DFT results

[r2SCAN+U] Mg6CuLiO8 in Fm-3m: cell volume V (Z = 4) = 583.7 Å³
[r²SCAN] Sc4In2O9 in P-3c1: unit-cell volume (Z = 2) = 361.5 Å³